monoclinic AcCN2F (space group P21/m)
functional: GGA-PBEsol
transverse speed of sound in a polycrystal: 2.298 km/s
elastic Debye temperature: 315.5 K

orthorhombic K2CsI2Br (space group Immm)
functional: GGA-PBEsol
transverse speed of sound in a polycrystal: 1.305 km/s
elastic Debye temperature: 122.6 K

monoclinic Cu2Ga2SeTe3 (space group Cm)
functional: PET-MAD-S 1.6 (machine-learned potential)
transverse speed of sound in a polycrystal: 2.039 km/s
elastic Debye temperature: 228.8 K

CdIn2GeSbAs3 (space group Cm)
functional: PET-OMat-S+D3(BJ) (machine-learned potential)
transverse speed of sound in a polycrystal: 2.090 km/s
elastic Debye temperature: 227.8 K

monoclinic Pd4CuAuSn4 (space group C2/m)
functional: MACE-MPA-0 (machine-learned potential)
transverse speed of sound in a polycrystal: 1.281 km/s
elastic Debye temperature: 160.2 K

monoclinic BaSrGeAs2 (space group P21)
functional: PET-OMAD-S (machine-learned potential)
transverse speed of sound in a polycrystal: 2.042 km/s
elastic Debye temperature: 220.4 K

orthorhombic Pd4Hg3 (space group Immm)
functional: GGA-PBEsol
transverse speed of sound in a polycrystal: 1.535 km/s
elastic Debye temperature: 202.6 K

monoclinic CdHg3SeS2Te (space group Cm)
functional: PET-MAD-S 1.6 (machine-learned potential)
transverse speed of sound in a polycrystal: 1.330 km/s
elastic Debye temperature: 145.3 K

monoclinic TiAlN2 (space group Cm)
functional: MACE-MPA-0 (machine-learned potential)
transverse speed of sound in a polycrystal: 4.433 km/s
elastic Debye temperature: 672.7 K

trigonal Eu2In6Cd (space group P-3m1)
functional: GGA-PBEsol
transverse speed of sound in a polycrystal: 1.441 km/s
elastic Debye temperature: 163.3 K

rhombohedral AlIn2Ga3PAs5 (space group R3)
functional: PET-OMat-S (machine-learned potential)
transverse speed of sound in a polycrystal: 2.626 km/s
elastic Debye temperature: 296.8 K

CaMgSn2O6 (space group R3)
functional: rigid-ion Morse (force field)
transverse speed of sound in a polycrystal: 3.512 km/s
elastic Debye temperature: 504.4 K

monoclinic Ta2FeMo2Ni (space group C2/m)
functional: PET-OMat-S (machine-learned potential)
transverse speed of sound in a polycrystal: 2.546 km/s
elastic Debye temperature: 345.2 K

tetragonal TiCu3Al2 (space group P4/mmm)
functional: r²SCAN
transverse speed of sound in a polycrystal: 3.440 km/s
elastic Debye temperature: 481.2 K

WHfTiO6 (space group P1)
functional: GGA-PBEsol
transverse speed of sound in a polycrystal: 1.292 km/s
elastic Debye temperature: 157.6 K

cubic Zr4PN3 (space group Pm-3m)
functional: PET-OMAD-S (machine-learned potential)
transverse speed of sound in a polycrystal: 3.936 km/s
elastic Debye temperature: 548.7 K

monoclinic ZnCd2C3N6 (space group C2/m)
functional: PET-OMat-S (machine-learned potential)
transverse speed of sound in a polycrystal: 2.423 km/s
elastic Debye temperature: 347.7 K

tetragonal Mn2Co4SiGe (space group P4/mmm)
functional: GGA-PBEsol
transverse speed of sound in a polycrystal: 3.615 km/s
elastic Debye temperature: 540.2 K

Mn3Co2PtNi2 (space group Fmm2)
functional: GGA-PBEsol
remark: doubtful
transverse speed of sound in a polycrystal: 3.178 km/s
elastic Debye temperature: 466.8 K

cubic Hf3ZrRu4Sb4 (space group P-43m)
functional: PET-MAD-S 1.6 (machine-learned potential)
transverse speed of sound in a polycrystal: 1.895 km/s
elastic Debye temperature: 230.8 K

monoclinic BiInSe3 (space group P21/m)
functional: GGA-PBEsol
transverse speed of sound in a polycrystal: 1.463 km/s
elastic Debye temperature: 160.9 K

monoclinic Y2Sc2SeS3 (space group Pm)
functional: MACE-MPA-0 (machine-learned potential)
transverse speed of sound in a polycrystal: 3.391 km/s
elastic Debye temperature: 407.9 K

TaNbW2Co6Ni6 (space group Imm2)
functional: PET-OMat-S (machine-learned potential)
transverse speed of sound in a polycrystal: 3.061 km/s
elastic Debye temperature: 445.8 K

Cd6SeS3Te2 (space group C2)
functional: SevenNet-l3i5+D3(BJ) (machine-learned potential)
transverse speed of sound in a polycrystal: 1.518 km/s
elastic Debye temperature: 166.8 K